Calculated properties

crystal; symmetry; functional; remark; total spin moment [μB/formula unit]
Ho2Fe2Ge2N; C2/m; r2SCAN; 4f moments left out; 0.00
GeIrF8; Cc, no. 9; r2SCAN+rVV10; the magnetic order is undecided; 0.00
Hf3Ni2PtSn3 intermetallic; Imm2, no. 44; r2SCAN; -; 0.00
NiMnNp2S5 (nickel manganese neptunium sulfide); Cmc21, no. 36; r2SCAN; -; 11.00
Ti4TaIr; C2/m; r2SCAN; -; 0.00
PbGa2GeS6; Fdd2, no. 43; r2SCAN+rVV10; -; 0.00
MgCrPt6; P4/mmm; r2SCAN; -; 0.00
CaLaTaO4F2; P-1, no. 2; HSEsol; -; 0.00
RbNaS (rubidium sodium sulfide); P4/nmm, no. 129; HSE06; -; 0.00
CrCo3; Pmmm; TM; "doubtful; another spin order may be lower"; 2.35
elpasolite Cs2NaFeCl6; -; r2SCAN+U+rVV10; -; 0.00
ScPu2Br6; C2/m; r2SCAN+rVV10; -; 13.00
FeB2O4; I-4, no. 82; r2SCAN+U; -; 0.00
AlFeO3 (aluminum iron oxide); R3c, no. 161; GAM; not the ground state; 5.0
Heusler Co2FeSn; Fm-3m; r2SCAN; -; 6.0
Tl3MnO4 (thallium manganese oxide); P63, no. 173; r2SCAN+U; -; 2.0
MgZn3Se4 (magnesium zinc selenide); I-42m, no. 121; HSE06; -; 0.00
YCuW2O8 (yttrium copper tungsten oxide); P2/c, no. 13; HSE06; -; 0.00
LiScSe2; P-3m1; HSEsol; -; 0.00
MnCoP (manganese cobalt phosphide); Pnma, no. 62; LDA; -; 2.58
CaFe2Cl6; P-31m; r2SCAN; the magnetic order is undecided; 0.00
AgAlF6 (silver aluminum fluoride); C2/m, no. 12; r2SCAN+rVV10; -; 0.00
CoMnAlO4 (cobalt manganese aluminum oxide); P4122, no. 91; r2SCAN+U; -; 1.00
Zn3N4Se; Pmn21, no. 31; r2SCAN; -; 0.00
HfZrFeNi; F-43m; r2SCAN; -; 1.41
TlGeVI6; P312; r2SCAN+U+rVV10; -; 0.00
Ti2VO6; Pnnm; r2SCAN+U; -; 0.00
U2Co3Si5 (uranium cobalt silicide); Ibam, no. 72; r2SCAN; -; 0.00
YAlGe (yttrium aluminum germanide); P63/mmc, no. 194; r2SCAN; -; 0.00
Fe6Co3PdNi2 intermetallic; P4/mmm, no. 123; PBEsol; another spin order may be lower; 22.62
orthorhombic Cr7C3; -; HSE06+D3; -; 3.7
ZrNi2Zn3 intermetallic; P6/mmm, no. 191; r2SCAN; -; 0.00